{"formula": "wurtzite magnesium selenide", "sg": "P6₃mc", "xc": "MS2", "unit cell volume (4 atoms) [Å³]": 104.7}
{"formula": "stannite AZTS", "xc": "PET-MAD-S 1.6 (machine-learned potential)", "cell volume [Å³]": 367.2, "number of formula units Z": 2, "volume per atom [Å³]": 22.95}
{"formula": "Cu3Au-type Pt₃Sn", "xc": "DFT-PBEsol", "cell volume V [Å³]": 64.30, "number of atoms in the cell": 4}
{"formula": "Pt1 Sc1 Y1", "sg": "P4/nmm", "xc": "DFT (LDA)", "volume of the conventional unit cell [Å³]": 129.9, "number of atoms in the cell": 6, "volume per atom [Å³]": 21.64}
{"formula": "Al2 B2 P3 Sb1", "sg": "R3m", "xc": "PET-OMAD-S (machine-learned potential)", "cell volume (hexagonal axes) [Å³]": 419.7, "number of formula units Z": 3, "volume per atom [Å³]": 17.49}
{"formula": "Ba3 S1 Se2", "sg": "Immm", "xc": "DFT (LDA)", "unit cell volume (12 atoms) [Å³]": 399.1}
{"formula": "Ca1 Ni3 O6", "sg": "C2/m", "xc": "DFT-r2SCAN", "conventional cell volume [Å³]": 227.4, "number of atoms in the cell": 20, "volume per atom [Å³]": 11.37}
{"formula": "C5 Ni3 Sr4", "sg": "C2/m", "xc": "DFT-r2SCAN", "unit cell volume (Z = 2) [Å³]": 424.8}
{"formula": "C3 Ca2 Li2 O9", "sg": "R3", "xc": "DFT-PBEsol", "unit cell volume (hexagonal axes, Z = 3) [Å³]": 538.6}
{"formula": "PbH₂ (lead(II) hydride)", "sg": "P4₂/mnm", "xc": "DFT-PBEsol", "cell volume [Å³]": 92.67, "number of atoms in the cell": 6, "volume per atom [Å³]": 15.44}
{"formula": "In5AlGa2N8", "sg": "Cm", "xc": "PET-OMAD-S (machine-learned potential)", "unit-cell volume [Å³]": 439.1, "number of atoms in the cell": 32, "volume per atom [Å³]": 13.72}
{"formula": "Co2 W1", "sg": "Fd-3m", "xc": "DFT-PBE", "remark": "doubtful", "unit cell volume [Å³]": 286.9, "number of atoms in the cell": 24}